Simulation summary

crystal & space group & theory & result \\
\hline
Al$_3$GaP$_3$Sb & Cm & GFN1-xTB (tight binding) & cell volume 358.5 Å³; number of formula units Z 2 \\
Bi$_2$Br$_2$OS & P-4m2 & PBE+D3(BJ) & unit cell volume 140.2 Å³; number of atoms in the cell 6 \\
PdRu$_3$Ti$_8$ & P4/mmm & PET-OMat-S (machine-learned potential) & volume of the unit cell (12 atoms) 186.1 Å³ \\
CGa$_2$Re$_2$Y & P4/mmm & DFT (PBEsol) & volume of the conventional unit cell (Z = 1) 92.58 Å³ \\
AlLi$_4$O$_8$Rh$_3$ & R-3m & r2SCAN meta-GGA & unit cell volume (hexagonal axes) 435.4 Å³; number of formula units Z 3 \\
Al$_2$GaInSe$_6$ & P-3m1 & PET-MAD-S 1.6 (machine-learned potential) & volume of the unit cell 243.9 Å³; number of formula units Z 1 \\
GaInNa$_2$S$_4$ & Amm2 & LAK & unit-cell volume 399.3 Å³; number of atoms in the cell 16 \\
Cu$_2$Pd$_5$Pt & I4/mmm & DFT (PBEsol) & unit cell volume 221.1 Å³; number of formula units Z 2 \\
BiF$_4$Sr$_3$ & P4/mmm & r2SCAN meta-GGA & cell volume V (8 atoms) 167.7 Å³ \\
K$_3$O$_4$Pa & P2/c & r2SCAN meta-GGA & cell volume (Z = 2) 292.3 Å³ \\
AlGa$_2$InO$_6$ & R3 & SevenNet-0 (machine-learned potential) & unit-cell volume (hexagonal axes, 30 atoms) 314.8 Å³ \\
BiInSn & F-43m & DFT-LDA & volume of the conventional unit cell 365.8 Å³; number of atoms in the cell 12; volume per atom 30.48 Å³ \\